formula & method & remark & result \\
\hline
Ta3Co electrode on amorphous HfSiO4 & r²SCAN & a learned potential made the glass & vacuum work function of the separated metal slab 3.854 eV; work of separation with slabs frozen at the interface geometry 2.459 J/m^2 \\
ZrN on amorphous HfO2 & r²SCAN & a learned potential made the glass & vacuum work function of the separated metal slab 3.19 eV; work of separation with slabs frozen at the interface geometry 3.06 J/m^2 \\
Au3Ba electrode on amorphous HfO2 & r²SCAN & a learned potential made the glass & vacuum work function of the separated metal slab 2.36 eV; work of separation with slabs frozen at the interface geometry 1.61 J/m^2 \\
PtW electrode on amorphous Al2O3 & r²SCAN & a learned potential made the glass & vacuum work function of the separated metal slab 4.763 eV; work of separation with slabs frozen at the interface geometry 1.882 J/m^2 \\
FeTa electrode on amorphous HfO2 & r²SCAN & a learned potential made the glass & vacuum work function of the separated metal slab 3.98 eV; work of separation with slabs frozen at the interface geometry 3.18 J/m^2 \\
Ba3Cu on amorphous Al2O3 & r²SCAN & a learned potential made the glass & vacuum work function of the separated metal slab 2.306 eV \\